DFT results

r2SCAN predicts that IrPd3 (No. 139) has a lightness in the CIE L*a*b* color space of 90, an a* coordinate in CIELAB color space of 0.00, a CIELAB b* of 3 and a chroma (C*ab) of 3.